Task: estimate the r2SCAN result for LaCo₂Cu₃ (P6/mmm, No. 191).
Answer: volume of the unit cell 89.34 Å³ and number of atoms in the cell 6

Q: What does r2SCAN give for L12 LiAu₃?
A: The volume of the unit cell (Z = 1) is 65.16 Å³.

Task: estimate the r2SCAN result for La₂HfO₅ (Pnma, No. 62).
Answer: volume of the unit cell 497.3 Å³ and number of formula units Z 4

Task: estimate the SevenNet-0 (machine-learned potential) result for A15 V₃Si.
Answer: volume of the unit cell (Z = 2) 104.4 Å³

Task: estimate the r2SCANh result for Lu₁₂TaSb₃O₂₈ (C2/m, No. 12).
Answer: volume of the unit cell 1104 Å³, number of formula units Z 2 and volume per atom 12.55 Å³

Task: estimate the SG4 result for In4Pb (C2/m).
Answer: volume of the unit cell (Z = 2) 263.8 Å³

Q: What does PBEsol give for InSbS₄ (P-1, No. 2)?
A: The volume of the unit cell (24 atoms) is 538.8 Å³ and the volume per atom is 22.45 Å³.

Task: estimate the r2SCAN+rVV10 result for Tl₂Pb₂Si₂O₇ (P-3m1, No. 164).
Answer: volume of the unit cell (Z = 1) 216.1 Å³ and volume per atom 16.62 Å³

Task: estimate the PBE result for Na₄WO₅ (C2/c, No. 15).
Answer: volume of the unit cell 531.6 Å³ and number of formula units Z 4

Task: estimate the PBEsol result for RuNiCuAl (P4mm, No. 99).
Answer: volume of the unit cell 48.58 Å³, number of formula units Z 1 and volume per atom 12.15 Å³

Q: What does r2SCAN give for Fe₅NiAs₆ (C2/m, No. 12)?
A: The volume of the unit cell is 347.3 Å³ and the number of formula units Z is 2.

Task: estimate the r2SCAN+U result for CrVF4 (P21/c).
Answer: volume of the unit cell 151.4 Å³ and number of formula units Z 2

Q: What does PET-OMat-S (machine-learned potential) give for RuCo₂Si₆ (I4/mmm, No. 139)?
A: The volume of the unit cell (18 atoms) is 245.8 Å³.

Q: What does r2SCAN+rVV10 give for Si2SSe3 (Cm)?
A: The volume of the unit cell (12 atoms) is 326.2 Å³ and the volume per atom is 27.19 Å³.

Q: What does PET-OMat-S (machine-learned potential) give for SnGeSSe (Pmmn)?
A: The volume of the unit cell is 198.1 Å³ and the number of atoms in the cell is 8.

Q: What does PBEsol give for cubic double perovskite Ba₂GdNbO₆?
A: The volume of the unit cell (40 atoms) is 606.6 Å³.

Q: What does HSE06 give for Y₄TiAl₅ (P4/mmm, No. 123)?
A: The volume of the unit cell (Z = 1) is 218.5 Å³.

Q: What does r2SCANh give for PbF₄ (I4/mmm, No. 139)?
A: The volume of the unit cell (Z = 2) is 145.4 Å³.

Q: What does r2SCAN give for Co₃Mo₈N₁₂ (P-31m, No. 162)?
A: The volume of the unit cell (Z = 1) is 228.8 Å³.

Task: estimate the PBEsol result for PtGe₆S₂Se₅ (C2/m, No. 12).
Answer: volume of the unit cell 578.8 Å³ and number of formula units Z 2

Task: estimate the LAK result for H₄SnNBr₃ (R3, No. 146).
Answer: volume of the unit cell (hexagonal axes, 27 atoms) 631.8 Å³

Task: estimate the PBEsol result for Al₃PAs₂ (Immm, No. 71).
Answer: volume of the unit cell (12 atoms) 208.6 Å³

Q: What does PBE give for Zr₂TiNbN₄ (C2/m, No. 12)?
A: The volume of the unit cell (Z = 2) is 178.3 Å³.

Q: What does PBEsol give for LaLuPS (R3m, No. 160)?
A: The volume of the unit cell (hexagonal axes) is 269.4 Å³ and the number of formula units Z is 3.

Task: estimate the PBEsol result for TaWCo₆ (P-6m2, No. 187).
Answer: volume of the unit cell (Z = 1) 90.64 Å³ and volume per atom 11.33 Å³

Task: estimate the LDA result for CdCl2-type CdBr₂ (R-3m, No. 166).
Answer: volume of the unit cell (hexagonal axes, Z = 3) 241.3 Å³

Q: What does PBEsol give for Mn₃Fe₃PtNi (P4mm, No. 99)?
A: The volume of the unit cell (8 atoms) is 88.86 Å³.

Task: estimate the SevenNet-l3i5 (machine-learned potential) result for Zn₂ZrGeO₆ (R3, No. 146).
Answer: volume of the unit cell (hexagonal axes, Z = 3) 331.9 Å³

Task: estimate the r2SCAN result for Ca₃Pd₄Sn₁₃ (Pm-3n, No. 223).
Answer: volume of the unit cell (Z = 2) 956.8 Å³

Q: What does PBEsol give for ordered Ba₀.₅Sr₀.₅Pd₂As₂ (Cmmm, No. 65)?
A: The volume of the unit cell is 400.4 Å³ and the number of atoms in the cell is 20.

Task: estimate the PBEsol result for GeSi₄C (Imm2, No. 44).
Answer: volume of the unit cell 202.8 Å³ and number of formula units Z 2

Q: What does r2SCAN+SOC give for LaRhAl5 (P4/mmm)?
A: The volume of the unit cell is 135.1 Å³ and the number of atoms in the cell is 7.